DFT results

1. Al2SSe2 (space group Cc), -1% equibiaxial strain in (010): HSE06 hybrid DFT theoretical minimum direct band gap 3.617 eV
2. AlPd3 (space group Pm-3m): DFT (PBEsol) volume per atom 14.3 A^3/atom
3. Pt7Ga2Sn (space group I4/mmm): r2SCAN meta-GGA bulk modulus B 202 GPa
4. Y2C2Te (space group C2/c): r2SCAN meta-GGA interband contribution to ε_2 at 3 eV 6.8, interband contribution to ε_2 at 5 eV 7.1
5. MoIr4Al3 (space group P4/mmm): r2SCAN+rVV10 heat of formation -0.65 eV atom⁻¹
6. Y2Si3Ge3 (space group C2/m), superlattice, 2/2 stacking: PET-OMAD-S (machine-learned potential) G_Hill 58.48 GPa, polycrystalline Young's modulus (Hill) 143.0 GPa, polycrystalline Poisson's ratio ν (Hill average) 0.223, isotropic aggregate V_P 5.620 km/s, polycrystalline transverse sound velocity 3.356 km/s, Debye temperature from elastic constants 413.1 K
7. BaZnGa (space group Pnma), (010) surface, 9.7 Å film: vdW-DF2 average DOS within approximately ±0.2 eV of the Fermi level 0.603 states/eV per atom
8. C5H8O3 (space group C2/c): DFT-LDA (remark: doubtful: it includes the strain energy of another functional's geometry) heat of formation -0.58 eV atom⁻¹
9. BiTeI (space group P21/m), N on Te's site, in equilibrium with the phases into which the crystal would decompose: r2SCAN+rVV10 with HSE06 band edges (remark: further charges may be stable) E_f(q = 0, E_F = E_VBM) 3.76 eV, E_f(q = -1, E_F = E_VBM) 3.83 eV
10. Ba2MnSi2O7 (space group P-421m): r2SCAN+U and HSE06 maximum longitudinal piezoelectric modulus e 0.03 C/m2, maximum longitudinal piezoelectric strain constant 0.3 pC/N, maximum piezoelectric strain constant in shear 2.9 pC/N, hydrostatic d coefficient magnitude 0.0 pC/N, longitudinal g_max 4.2 mV m/N, maximum k_t² 0.0 %
11. Na2LiRhH6 (space group P-3m1): r2SCAN meta-GGA size of the Li NMR quadrupolar coupling C_Q 0.301 MHz, highest-frequency Li NQR line 0.151 MHz, V_zz(Rh) 2.06 ×10²¹ V/m², η_Q(Rh) 0.00, V_zz(H) 0.98 ×10²¹ V/m², η_Q(H) 0.21
12. BaSr2O3 (space group Immm), O monovacancy, Wyckoff 2d, x = 0.5, y = 0, z = 0.5: HSE06 hybrid DFT (remark: further charges may be stable) (2+/+) level relative to the valence band maximum 2.07 eV, (2+/+) level's depth below the conduction band minimum 1.85 eV
13. Ag2HgGeTe4 (space group I-4): r2SCAN+rVV10 distance to the convex hull 7 meV per atom, cohesion energy 2.73 eV atom⁻¹, calculated density 6.55 g/cm^3, heat of formation with spin-orbit effects included -0.090 eV atom⁻¹
14. PdCuGa2 (space group P4/mmm): rMS-RPBEl (remark: doubtful: it relaxed to a cell whose proportions differ from the given one's by over 8%) average DOS within approximately ±0.2 eV of the Fermi level 0.220 states/eV per atom, avg. Fermi velocity v_F 10.62 10⁵ m/s
15. hexagonal MoS2(0001) on top of ZnCN2(110): r2SCAN+rVV10 work of separation 0.306 J/m2, minimum interfacial distance 3.05 Å, interface dipole potential step ΔV -0.0812 eV
16. KIrF6 (space group R-3m): r2SCAN meta-GGA magnetic moment 0.25 μ_B/atom
17. Ga4AlSb5 (space group Imm2): MN15-L average electron effective mass 0.14 m₀
18. BiRe2O6 (space group C2/c), hole-type charge carriers: r2SCAN with spin–orbit coupling (remark: The undoped crystal's own electrons and holes change the coefficient by 10 μV/K or more up to 10²¹ per cm³ at 300 K, up to 10²¹ at 600 K and up to 10²¹ at 900 K, and the second set's often at heavier doping and lower temperature too. Those values, of which some even have their sign reversed, hang on the overlap, and on giving electrons and holes the same relaxation time. r2SCAN can close a real gap. HSE06 gives these bands no gap) Seebeck coefficient at 900 K and a carrier concentration of 1e+18 cm⁻³ -11 μV/K, Seebeck coefficient at 900 K and a carrier concentration of 1e+19 cm⁻³ -11 μV/K, Seebeck coefficient at 900 K and a carrier concentration of 1e+20 cm⁻³ -12 μV/K, Seebeck coefficient at 900 K and a carrier concentration of 1e+21 cm⁻³ -18 μV/K
19. Tb2ZrSe5 (space group Pnma): r2SCAN meta-GGA (remark: 4f levels left out) distance to the convex hull 24 meV per atom, calculated density 7.11 g/cm^3
20. Ti6TlB11 (space group Cmmm): r2SCAN meta-GGA calculated density 5.66 g/cm^3, decomposition energy (negative if stable) 33 meV per atom, cohesion energy 6.46 eV atom⁻¹, D(E_F) 0.15 per eV per atom
21. full-Heusler YPd2Sn, 2.5 GPa: HSE06 hybrid DFT wavenumber of the lowest-lying optical phonon at the Brillouin zone centre (negative if imaginary) 63.22 cm^-1
22. PbS3 (space group P21/m): GW (G0W0@r2SCAN) theoretical smallest valence-to-conduction band separation at the same k-point 0.92 eV, quasi-particle pole strength at the valence band top 0.72, CBM quasiparticle weight Z 0.71
23. CuTiPSe5 (space group P-1): r2SCAN+rVV10 theoretical smallest valence-to-conduction band separation at the same k-point 0.39 eV
24. Rb2Li2ThO4 (space group C2/m): HSE06 hybrid DFT heat of formation -2.32 eV atom⁻¹